DFT results

[r²SCAN] V4Ru4Rh5 (I4/m): formation energy from the elements = -0.27 eV/atom
[r²SCAN] BaSrH2Cl2 (P4mm, tetragonal): avg. Bader vol. (Ba) = 25.2 Å³, avg. Bader vol. (Sr) = 19.1 Å³, avg. Bader vol. (H) = 11.9 Å³, avg. Bader vol. (Cl) = 30.4 Å³
[r²SCAN] Mg2CdV2O8 (Cmce, orthorhombic): LTC in the direction of easiest heat flow at 300 K from the phonon Boltzmann equation at the r2SCAN level = 4.51 W/(m K)
[SevenNet-l3i5 (machine-learned potential)] TaPd (P4/mmm, tetragonal): lowest zone-centre optic mode frequency (negative when imaginary) = 106.4 cm-1